First-principles data

At the DFT-LDA level, LiSrIrH6 (F-43m) shows a mass per unit volume of 5.32 g cm⁻³. Experiment gives SrCN2 (phase not stated) a formation enthalpy of -72.5 kcal/mol (298 K). According to r2SCAN meta-GGA, α-strontium carbodiimide has an enthalpy of formation of -0.98 eV/atom. According to r2SCANh, BaThN2 (P63/mmc) has an enthalpy of formation of -1.44 eV/atom. According to r2SCAN meta-GGA, SnCuLaS3 (P21/m) has a mass per unit volume of 5.12 g cm⁻³, an E_compound − E_competing phases of 53 meV atom⁻¹ and an atomization energy per atom of 4.58 eV/atom. At the revPBE level, alpha-hafnium metal shows a bulk resistivity × MFP, basal plane of 15.19 10⁻¹⁶ Ω m² and a ρ0λ along c of 12.38 10⁻¹⁶ Ω m². According to r2SCAN meta-GGA, hexagonal close-packed lutecium ((0001) biaxial strain, ε = +3%) has a bulk resistivity × MFP, basal plane of 15.57 10⁻¹⁶ Ω m², a ρ0λ along c of 6.283 10⁻¹⁶ Ω m², a strain energy per atom of 18.00 meV atom⁻¹ and an average in-plane stress (σxx + σyy)/2 (tensile > 0) of 3.177 GPa. At the DFT (PBEsol) level, PtRhRu2 (P4mm) shows an orientationally averaged ρλ figure of merit of 4.560 10⁻¹⁶ Ω m², a bulk resistivity × MFP, basal plane of 3.937 10⁻¹⁶ Ω m², a ρ0λ along c of 6.672 10⁻¹⁶ Ω m², a ν_VRH of 0.260, a speed of sound (longitudinal, polycrystalline) of 6.085 km/s and a transverse sound velocity vt of the polycrystalline aggregate of 3.467 km/s. According to SevenNet-0 (machine-learned potential), NiCoW2 (Pmmm) (remark: without LO-TO splitting) has an ω_max(Γ) of 232 cm-1. According to PBEsol+DMFT at 600 K, paramagnetic, Co2N (Pnnm) (double counting: following, kelvin: 600) has an energy gap from paramagnetic DMFT of 0.0 eV, a DMFT mass enhancement of 1.6, a DMFT Sommerfeld coefficient per mole of formula units of 14.2 mJ/(mol K²), a largest long-lived local moment along one axis in paramagnetic DMFT of 0.3 Bohr magnetons and a largest instantaneous local magnetic moment along one axis from DMFT of 1.56 Bohr magnetons. At the r2SCAN meta-GGA level, AlLiCs2F6 (Fm-3m) shows a calculated VBM–CBM gap of 8.17 eV. According to PET-OMAD-S+D3(BJ) (machine-learned potential), titanium(IV) oxide (P3121) ((0001) biaxial strain, ε = -1%) has a strain energy per atom of 0.165 meV atom⁻¹ and an average in-plane stress (σxx + σyy)/2 (tensile > 0) of -0.180 GPa. At the r2SCAN+U level, iron(IV) fluoride (Fdd2) shows a magnetization of 0.00 T and a lowest energy among non-FM spin configurations, referenced to FM of -10 meV per magnetic atom. In experiments on TiO (phase not stated), the formation enthalpy is -518.4 kJ/mol, or -2.686 eV/atom (298 K). According to r2SCAN+U, TiO (P-62m) has an enthalpy of formation of -2.61 eV/atom. According to r2SCAN meta-GGA, Rh2SrB2 (I4/mmm) has a mass per unit volume of 6.53 g cm⁻³, an E_compound − E_competing phases of 32 meV atom⁻¹, an atomization energy per atom of 5.63 eV/atom and an electronic density of states at the Fermi level N(EF) of 0.13 per eV per atom. At the r2SCAN+rVV10, from the optical spectrum level, Y6B7F6 (C2/m) shows a ħω_p (Drude) of 3.84 eV. According to DFT-LDA, AgIn (P-3m1) (remark: doubtful) has a density of states within about 0.2 eV of the Fermi energy of 0.296 states/eV per atom and an avg. Fermi velocity vF of 10.31 10⁵ m/s.